Calculated properties

r2SCAN gives the (10-10) surface plane of Ba2MgSn6 (space group No. 164) an adsorption energy of intact NH3 (r²SCAN) of -0.67 eV.

r2SCAN predicts that the (001) surface plane of PrCu3Ga2 (space group No. 65) has an adsorption energy of intact NH3 (r²SCAN) of -0.83 eV.